GFN1-xTB (tight binding) run on Pb5HgSe3Te3 [P3m1] finished: cell volume = 329.4 Å³, number of atoms in the cell = 12
SevenNet-0 (machine-learned potential) run on Cs2LiInCl6 [R-3m] finished: unit cell volume (hexagonal axes) = 1781 Å³, number of formula units Z = 6
SevenNet-l3i5+D3(BJ) (machine-learned potential) run on RbK2B2Ta3O12 [Amm2] finished: volume of the unit cell = 536.2 Å³, number of atoms in the cell = 40
DFT-r2SCAN run on K3Na(SeS)(CO3) [P3] finished: volume of the conventional unit cell = 222.5 Å³, number of atoms in the cell = 10
SevenNet-0 (machine-learned potential) run on Ca2CdZnSe4 [Pmm2] finished: volume of the unit cell = 248.2 Å³, number of atoms in the cell = 8
DFT-HSE06 run on VIrGa [P-62m] finished: unit cell volume (9 atoms) = 124.6 Å³
DFT-PBEsol run on Heusler AuAgZn2 finished: cell volume V (16 atoms) = 243.0 Å³
PET-OMat-S (machine-learned potential) run on Sn3Si4Ge7 [Cm] finished: conventional cell volume (Z = 2) = 701.0 Å³, volume per atom = 25.04 Å³
r²SCAN+U run on Sr3CoFeO5 [Cm] finished: unit cell volume = 288.6 Å³, number of formula units Z = 2
DFT-HSE06 run on Mg2Pd2Al [Immm] finished: cell volume V (10 atoms) = 174.7 Å³, volume per atom = 17.47 Å³
DFT-r2SCAN run on VNbCO [R3m] finished: conventional cell volume (hexagonal axes) = 126.4 Å³, number of atoms in the cell = 12
r²SCAN+D3(BJ) run on Ga2CS [R3m] finished: unit cell volume (hexagonal axes, 12 atoms) = 193.1 Å³, volume per atom = 16.09 Å³
DFT-PBEsol run on Zr6CN5 [P2/m] finished: unit cell volume (Z = 1) = 143.6 Å³
GAM run on Al4N3Sb [Pm] (remark: doubtful: it relaxed to a cell whose proportions differ from the given one's by over 8%) finished: unit-cell volume (Z = 1) = 125.5 Å³
r²SCAN+rVV10 run on Ra5Nb4O15 [P-3m1] finished: volume of the unit cell (Z = 1) = 358.1 Å³
MACE-MPA-0 (machine-learned potential) run on K2NbBiO6 [Fm-3m] finished: unit-cell volume = 576.0 Å³, number of atoms in the cell = 40
DFT-PBE run on Ta2S [P4/nmm] finished: volume of the unit cell (6 atoms) = 106.8 Å³, volume per atom = 17.80 Å³
r²SCAN-L run on Co2NbSi2 [Fmmm] finished: unit cell volume = 253.3 Å³, number of formula units Z = 4
TM run on MnCoNi2 [P4/mmm] finished: unit cell volume (4 atoms) = 43.22 Å³
DFT-PBEsol run on AgPd4Sn [R3] finished: unit-cell volume (hexagonal axes) = 281.8 Å³, number of atoms in the cell = 18
DFT-PBE run on B2 CoFe [Pm-3m] finished: conventional cell volume (Z = 1) = 23.17 Å³
DFT (LDA) run on CuNbO3 [P21/c] finished: volume of the unit cell (20 atoms) = 212.8 Å³
DFT-r2SCAN run on Fe3Sn [Pm-3m] finished: cell volume V = 55.98 Å³, number of atoms in the cell = 4, volume per atom = 14.00 Å³
SevenNet-0+D3(BJ) (machine-learned potential) run on AcScSeO6 [P312] finished: unit cell volume = 125.8 Å³, number of formula units Z = 1
DFT-HSE06 run on YIn4P5 [I-4m2] finished: volume of the unit cell = 535.8 Å³, number of atoms in the cell = 20
PET-OMat-S (machine-learned potential) run on Ti2ReGa2 [P4/mbm] finished: unit cell volume = 154.1 Å³, number of formula units Z = 2
r²SCAN+D3(BJ) run on In8Se5S3 [P3m1] finished: cell volume V = 455.0 Å³, number of formula units Z = 1
DFT-PBEsol run on CdBe4S2Se3 [Imm2] finished: cell volume V (Z = 2) = 351.7 Å³, volume per atom = 17.59 Å³
DFT-PBE run on ScCu4Al8 [I4/mmm] finished: unit cell volume (26 atoms) = 390.5 Å³
SevenNet-0+D3(BJ) (machine-learned potential) run on CsBrF6 [R-3] finished: unit cell volume (hexagonal axes, Z = 3) = 426.0 Å³, volume per atom = 17.75 Å³
r²SCAN+SOC run on Li2RaGeSe4 [I-42m] finished: unit cell volume = 430.5 Å³, number of atoms in the cell = 16, volume per atom = 26.90 Å³
DFT-r2SCAN run on Pb4SnGe [P4/mmm] finished: cell volume = 194.8 Å³, number of formula units Z = 1